Formula, System, Theory, Cubic forces at classical thermal displacements percent of harmonic, Four phonon percent of heat carrying phonons scattering, Tunnelling percent of conductivity
Ruddlesden-Popper ZrBa₂O₄, at 300 K, DFT-r2SCAN, 16, 17, 8